Sr₂RhZnN (strontium rhodium zinc nitride) [P4/mmm, no. 123]
functional: PBEsol+DMFT
linear specific heat coefficient γ: 5.300 mJ/(mol K²)

MgHfIn intermetallic [P6₃/mmc, no. 194]
functional: r2SCAN
convex hull distance ΔE_hull: 20 meV per atom
atomisation energy per atom: 3.65 eV atom⁻¹
DOS at EF: 0.30 per eV per atom
unrenormalized Sommerfeld coefficient γ0: 2.16 mJ/(mol K²)
density: 8.35 g/cm³
energy of formation including the spin-orbit interaction: -0.166 eV atom⁻¹

melt-quenched amorphous In-Sn-Si-W-O (cation ratio In:Sn:Si:W = 63:23:8:6)
functional: r2SCAN+rVV10
remark: a learned potential made the glass
phonon entropy at room temperature: 2.54 k_B per atom
zero-point vibrational energy: 67.2 meV per atom

CaAg₂RhCl₈ (calcium silver rhodium chloride) [P2/m, no. 10]
functional: r2SCAN+rVV10
convex hull distance ΔE_hull: 50 meV per atom
atomisation energy per atom: 3.30 eV atom⁻¹
DOS at EF: 0.34 per eV per atom
unrenormalized Sommerfeld coefficient γ0: 9.6 mJ/(mol K²)
density: 3.80 g/cm³

Rb₂NiCl₆ (rubidium nickel chloride) [Fm3̄m, no. 225]
functional: r2SCAN+U+rVV10
phonon contribution to the entropy (T = 50 K): 48.6 J/(mol K)
phonon contribution to the entropy (T = 100 K): 126.9 J/(mol K)
phonon contribution to the entropy (T = 200 K): 246.6 J/(mol K)
phonon contribution to the entropy (T = 298 K): 328.5 J/(mol K)
phonon contribution to the entropy (T = 600 K): 479.7 J/(mol K)
phonon contribution to the entropy (T = 1000 K): 593.1 J/(mol K)

CrIr3 [P63/mmc]
functional: PBEsol+DMFT
linear specific heat coefficient γ: 13.720 mJ/(mol K²)

Tl₂RhS₃ (thallium rhodium sulfide) [P2₁/m, no. 11]
functional: r2SCAN
convex hull distance ΔE_hull: 61 meV per atom
atomisation energy per atom: 3.52 eV atom⁻¹
DOS at EF: 0.37 per eV per atom
unrenormalized Sommerfeld coefficient γ0: 5.22 mJ/(mol K²)
density: 7.64 g/cm³
energy of formation including the spin-orbit interaction: -0.406 eV atom⁻¹

LaSc3Zn2 [P4/mmm]
functional: r2SCAN
convex hull distance ΔE_hull: 46 meV per atom
atomisation energy per atom: 3.40 eV atom⁻¹
DOS at EF: 0.70 per eV per atom
unrenormalized Sommerfeld coefficient γ0: 9.84 mJ/(mol K²)
density: 5.00 g/cm³